formula  space group  method  magnetic polarization J (spin only) [T]
V6NiSb  Pm-3  r2SCAN + spin-orbit coupling  0.40
RbTi2Cl6  C2/m, monoclinic  r2SCAN + spin-orbit coupling  0.14
ScGaCr2O6  R3, rhombohedral  r2SCAN + spin-orbit coupling  0.69
PdVSe4  Cm, monoclinic  r2SCAN + spin-orbit coupling  0.09
HgVSbCl6  P312  r2SCAN + spin-orbit coupling  0.08
Rb2CuF4  Cmce  r2SCAN + spin-orbit coupling  0.10
CoZn6  Fm-3m, cubic  r2SCAN + spin-orbit coupling  0.12
Co3Ni3Pt  P63/m, hexagonal  r2SCAN + spin-orbit coupling  1.23
CoNi2RhIr  P21/m, monoclinic  r2SCAN + spin-orbit coupling  0.90
LaCoHf2N4  Cmcm  r2SCAN + spin-orbit coupling  0.24
NaCr(CO3)2  R-3, rhombohedral  r2SCAN + spin-orbit coupling  0.34
CrCoAs2  Pmn21  r2SCAN + spin-orbit coupling  0.65